Calculated properties

At the PET-OMat-S (machine-learned potential) level, RbBaSb (P63/mmc) shows a GH of 5.06 GPa, an E_Hill of 14.01 GPa, a c11 of 33.55 GPa, a c12 of 31.56 GPa, a c13 of 5.91 GPa and a c33 of 33.65 GPa. According to LDA, Cd₂Hg₂Se₃Te (P3m1) has a GH of 14.54 GPa, an E_Hill of 39.95 GPa, a c11 of 72.87 GPa, a c12 of 46.21 GPa, a c13 of 37.55 GPa and a c33 of 86.61 GPa. According to PET-MAD-S 1.6 (machine-learned potential), CaZnAsH (R-3m) has a GH of 43.42 GPa, an E_Hill of 102.5 GPa, a c11 of 123.6 GPa, a c12 of 26.41 GPa, a c13 of 21.98 GPa and a c33 of 97.21 GPa. According to PET-OMAD-S (machine-learned potential), Cd₂SSe₄TeZn₄ (P1) has a GH of 22.57 GPa, an E_Hill of 59.86 GPa, a maximum phonon frequency at Γ (simulation cell) of 286.1 cm⁻¹, a ν_VRH of 0.326, an aggregate compressional wave velocity VP of 4.006 km/s and an isotropic aggregate VS of 2.037 km/s. According to PET-OMat-S (machine-learned potential), Be₂CdP₈Si₄Zn (C2) has a GH of 45.07 GPa, an E_Hill of 113.6 GPa, a maximum phonon frequency at Γ (simulation cell) of 615.1 cm⁻¹, an E_mix (ref. BeZnSi₂P₄ and BeCdSi₂P₄, both Ama2) of -0.466 meV/atom, a ν_VRH of 0.261 and an aggregate compressional wave velocity VP of 6.735 km/s. According to PET-OMat-S (machine-learned potential), Ag₂BaS₂SeSr (Cm) has a GH of 19.66 GPa, an E_Hill of 50.70 GPa, a maximum phonon frequency at Γ (simulation cell) of 241.2 cm⁻¹, an E_mix (ref. Ba₂Ag₂S₂Se and Sr₂Ag₂S₂Se, both C2/m) of 5.414 meV/atom, a ν_VRH of 0.289 and an aggregate compressional wave velocity VP of 3.635 km/s. According to PET-MAD-S 1.6 (machine-learned potential), Cu2SnBi (P-6m2) has a GH of 32.48 GPa, an E_Hill of 85.92 GPa, a c11 of 122.2 GPa, a c12 of 68.32 GPa, a c13 of 53.98 GPa and a c33 of 129.2 GPa. According to PBEsol, BiGeI₆K (P312) has a GH of 4.00 GPa, an E_Hill of 10.69 GPa, a c11 of 22.24 GPa, a c12 of 12.49 GPa and a c13 of 7.57 GPa.